Within DFT-r2SCAN, SrCu$_4$Al$_2$ [I4/mcm] is found to have a plasma energy ħω_p of 5.02 eV, a r.m.s. Fermi speed of 6.29 ×10⁵ m/s, a ρλ of 13.0 ×10⁻¹⁶ Ω m², a lowest free-carrier plasma energy of 4.48 eV, a maximum plasma frequency of 5.96 eV and a ρλ along the most favorable axis of 8.91 ×10⁻¹⁶ Ω m².
Within r2SCAN+D3(BJ), Sc5Si2Bi [Fmmm] is found to have a density of states N(E) averaged over approximately E$_F$ ± 0.4 eV of 1.069 states/eV per atom.
Neutral antisite Nb on the Pd sublattice ($\mathrm{Nb_{Pd}}$) in NbPt$_5$Pd$_2$ [I4/mmm] (simulation box of 32 atoms) was studied in DFT-PBEsol, where its density of states N(E) averaged over approximately E$_F$ ± 0.4 eV equals 0.779 states/eV per atom.
Pu$_2$RuAg [P4/mmm] was studied in DFT-r2SCAN, where its plasma energy ħω_p equals 3.02 eV, its r.m.s. Fermi speed equals 2.75 ×10⁵ m/s, its ρλ equals 23.4 ×10⁻¹⁶ Ω m², its lowest free-carrier plasma energy equals 2.72 eV, its maximum plasma frequency equals 3.16 eV and its ρλ along the most favorable axis equals 20.8 ×10⁻¹⁶ Ω m².
Within r2SCAN+rVV10 with HSE06 band edges, Sb on Ge's site in α-GeTe [R3m] (in the growth that favours it most) (remark: further charges may be stable) is found to have a defect formation energy at mid-gap of 0.69 eV.
TiP$_2$O$_6$F$_2$ [P$\bar{3}$] was studied in r2SCAN+rVV10, where its 1D u$_{rms}$(Ti) at 298 K equals 0.090 Å, its 1D u$_{rms}$(P) at 298 K equals 0.086 Å, its 1D u$_{rms}$(O) at 298 K equals 0.111 Å and its 1D u$_{rms}$(F) at 298 K equals 0.129 Å.
ThPtH [P2$_1$/m] was studied in DFT-r2SCAN, where its closest Th–H contact distance equals 2.38 Å and its Pt–Pt nearest-neighbor distance equals 2.79 Å.
Within DFT-r2SCAN, Ba$_2$RuOF$_6$ [Cc] is found to have an electron effective mass along the c axis of 0.056 m_0.
CaY$_{12}$Co$_6$ [Im$\bar{3}$] was studied in DFT-r2SCAN, where its mean atomic volume equals 26 Å3/atom.
Within MACE-MPA-0 (machine-learned potential), Ti2SiO6 [P-31m] is found to have a mean atomic volume of 9 Å3/atom.
BaMn2Al9 [P6/mmm] was studied in DFT-r2SCAN, where its electric field gradient V$_{zz}$ at Ba equals -0.99 ×10²¹ V/m², its Ba quadrupolar asymmetry parameter η$_Q$ equals 0.00, its magnitude of e²qQ/h at the Ba site equals 5.63 MHz, its highest zero-field quadrupole resonance frequency of the Ba nuclei equals 2.81 MHz, its electric field gradient V$_{zz}$ at Mn equals 3.05 ×10²¹ V/m² and its Mn quadrupolar asymmetry parameter η$_Q$ equals 0.00.
Within r2SCAN with HSE06 band edges, a Hf vacancy defect ($\mathrm{Vac_{Hf}}$) in ordered Hf$_{0.5}$Zr$_{0.5}$O$_2$ [P2$_1$] (Δμ at the growth limit of lowest defect ΔH$_f$) (remark: further charges may be stable) is found to have a defect formation energy at mid-gap of 2.24 eV.